First-principles data

At the r²SCAN+rVV10 level, amorphous Ge31As14Se55 (remark: a learned potential made the glass; its conductivities tend to be high) shows a Cahill-Pohl lower limit to the thermal conductivity at 300 K of 0.32 W/m-K, a glass-limit thermal conductivity from Cahill's formula for T ≫ Θ_D of 0.32 W/m-K, a longitudinal sound speed c_L of 2.55 km/s and a transverse sound speed c_T of 1.43 km/s.
According to r²SCAN+rVV10, a-AsSbSeS (atomic ratio As:Sb:Se:S = 31:26:18:25) (remark: a learned potential made the glass; its conductivities tend to be high) has a Cahill-Pohl lower limit to the thermal conductivity at 300 K of 0.31 W/m-K, a glass-limit thermal conductivity from Cahill's formula for T ≫ Θ_D of 0.32 W/m-K, a longitudinal sound speed c_L of 2.51 km/s and a transverse sound speed c_T of 1.38 km/s.
At the r²SCAN+rVV10 level, a-Zn16.5In14Sn10.7O58.8 (remark: a learned potential made the glass) shows a Cahill-Pohl lower limit to the thermal conductivity at 300 K of 0.94 W/m-K, a glass-limit thermal conductivity from Cahill's formula for T ≫ Θ_D of 1.1 W/m-K, a longitudinal sound speed c_L of 5.18 km/s and a transverse sound speed c_T of 2.59 km/s.
At the r²SCAN+rVV10 level, a-In15.1Sn9.7Ge6.5Zr4.7O64.2 (remark: a learned potential made the glass) shows a Cahill-Pohl lower limit to the thermal conductivity at 300 K of 0.91 W/m-K, a glass-limit thermal conductivity from Cahill's formula for T ≫ Θ_D of 1.0 W/m-K, a longitudinal sound speed c_L of 5.01 km/s and a transverse sound speed c_T of 2.55 km/s.